[r2SCAN+rVV10] PtSnSeS2 (C2/m): shortest distance from S to its first shell of neighbours = 2.345 Å, longest distance from S to its first shell of neighbours = 2.441 Å